Calculated properties

Formula, Functional, Remark, Result
H-phase Ti₂AlN (0001)/cubic MgAl₂O₄ (111) stack, r2SCAN+rVV10, this method failed a lab check: work of separation, W_sep 2.91 J/m²
Os (0001)/SrSnO₃ (001) interface, r2SCAN+rVV10, this method failed a lab check: a work of adhesion's change between two substrates, W_sep 2.25 J/m²; work of adhesion (capped at twice the metal surface energy) 2.25 J/m²; θ_c 113 deg